Calculated properties

Crystal, Symmetry, Theory, Result
Pa2InO6, P-3m1, r2SCAN+rVV10, conventional cell volume (18 atoms) 252.0 Å³
BaGe2Te3Se2, Fd-3m, r2SCAN+rVV10, volume of the conventional unit cell 4175 Å³; number of atoms in the cell 128
Zn3Co6Si2Ge, Cmmm, rMS-RPBEl, conventional cell volume (24 atoms) 267.3 Å³
KNa2P, Pmmn, PBEsol, volume of the conventional unit cell 219.7 Å³; number of atoms in the cell 8; volume per atom 27.47 Å³
Zn2Pt3Mg2, C2/m, r2SCAN, unit cell volume 227.4 Å³; number of atoms in the cell 14
CaSbO2I, Cmcm, r2SCANh, unit cell volume 409.8 Å³; number of formula units Z 4
B2PSb, Pmc21, PET-MAD-S 1.6 (machine-learned potential), conventional cell volume (Z = 2) 116.5 Å³
ZrHfN, Pmn21, PBEsol, unit-cell volume (Z = 2) 92.33 Å³; volume per atom 15.39 Å³
rock-salt CdS, Fm-3m, PBEsol, unit cell volume 157.2 Å³; number of formula units Z 4
GaAlO3, Pna21, r2SCAN, conventional cell volume 384.4 Å³; number of formula units Z 8
Ca4Au3Ge, Pmm2, r2SCAN, unit cell volume (8 atoms) 200.5 Å³
Nb2W3C2N3, Pm, SevenNet-l3i5 (machine-learned potential), unit-cell volume 107.4 Å³; number of formula units Z 1
ScMo5, P4/mmm, PBEsol, unit cell volume (Z = 1) 96.11 Å³
Li3BrICl, Cc, r2SCAN, unit cell volume (Z = 4) 618.5 Å³
ZnPbTe2, I-42d, r2SCAN, volume of the unit cell 586.2 Å³; number of formula units Z 4
Pt2SSe3, P2/m, rev-vdW-DF2, volume of the conventional unit cell 241.8 Å³; number of formula units Z 2
B1 terbium monotelluride, -, r2SCAN+rVV10, cell volume 231.0 Å³; number of formula units Z 4
Al2TiLaO6, P4/nbm, MACE-MPA-0 (machine-learned potential), cell volume V 207.7 Å³; number of formula units Z 2
Cu2TeI6, R-3, HSE06+D3, "cell volume V (hexagonal axes, 27 atoms) 993.2 Å³; volume per atom 36.79 Å³"
In5NP4, R3m, GFN1-xTB (tight binding), volume of the conventional unit cell (hexagonal axes) 744.2 Å³; number of atoms in the cell 30; volume per atom 24.81 Å³
In2GeTe, I-42d, r2SCAN, cell volume 523.8 Å³; number of formula units Z 4
AgTl3K2Br6, C2/m, r2SCAN+rVV10, unit cell volume 791.3 Å³; number of atoms in the cell 24
Ga2SeS, P3m1, PBE+D3(BJ), volume of the unit cell 183.0 Å³; number of formula units Z 2
wurtzite boron phosphide, -, PET-OMat-S (machine-learned potential), unit cell volume 47.09 Å³; number of formula units Z 2; volume per atom 11.77 Å³